{"formula": "monoclinic LiC2S2", "sg": "C2/m, No. 12", "xc": "DFT-PBEsol", "volume of the unit cell [Å³]": 358.6, "number of formula units Z": 4}
{"formula": "NiGeO2", "sg": "P4/nmm", "xc": "r²SCAN+rVV10", "volume of the unit cell [Å³]": 98.10, "number of formula units Z": 2, "volume per atom [Å³]": 12.26}
{"formula": "tetragonal Mg2ZrLi intermetallic", "sg": "P4/mmm, No. 123", "xc": "DFT (LDA)", "volume of the unit cell (Z = 1) [Å³]": 79.75, "volume per atom [Å³]": 19.94}
{"formula": "hexagonal MoCo7 intermetallic", "sg": "P-6m2, No. 187", "xc": "DFT-PBEsol", "volume of the unit cell (Z = 1) [Å³]": 85.96, "volume per atom [Å³]": 10.74}
{"formula": "monoclinic calcium platinum germanide CaPt2Ge2", "sg": "C2/m, No. 12", "xc": "DFT-r2SCAN", "volume of the unit cell [Å³]": 190.9, "number of formula units Z": 2}
{"formula": "monoclinic mercury nitride HgN3", "sg": "P21/c, No. 14", "xc": "r²SCAN+rVV10", "volume of the unit cell [Å³]": 252.3, "number of formula units Z": 4}
{"formula": "orthorhombic nickel silicide NiSi", "sg": "Pmmn, No. 59", "xc": "optB86b-vdW", "volume of the unit cell [Å³]": 46.40, "number of atoms in the cell": 4}
{"formula": "trigonal LuLi3At6", "sg": "P312, No. 149", "xc": "r²SCAN+rVV10", "volume of the unit cell [Å³]": 347.1, "number of formula units Z": 1, "volume per atom [Å³]": 34.71}